Simulation summary

compound, space group, case, method, remark, result
MgMnHfS₄, "Imma, no. 74", -, r2SCAN, -, separation of the two highest valence bands in the VBM spin channel 0.00 eV
silicon arsenide, "I4mm, no. 107", lattice fixed to that of GeAs, PBEsol, without LO-TO splitting, highest-frequency Γ mode without LO–TO splitting 314 cm^-1